Ni-doped Al at 500 K | DFT (r2SCAN) | Gibbs energy of GB segregation -0.632 eV | strongest segregation energy -0.988 eV | misfit volume ΔV -9.049 Å3